Calculated properties

crystal & space group & case & method & result \\
\hline
KNbTe2 (potassium niobium telluride) & P63/mmc & - & GGA-PBEsol & C13 26.56 GPa; C33 95.75 GPa; C44 30.91 GPa; VRH Poisson's ratio 0.235; isotropic aggregate VP 3.887 km/s; polycrystalline shear wave velocity 2.288 km/s \\
intermetallic TiCuAl & I4mm & neutral v(Ti), cell size N_atoms = 27 & HSE & D(E) averaged from about 0.4 eV below to about 0.4 eV above EF 0.461 states/eV per atom \\